First-principles data

- Ba2PdPt4Sb3 [P-4m2]: r2SCAN mean Bader atomic volume of barium 24.7 Å³, mean Bader atomic volume of palladium 19.7 Å³, mean Bader atomic volume of platinum 24.6 Å³, mean Bader atomic volume of antimony 22.3 Å³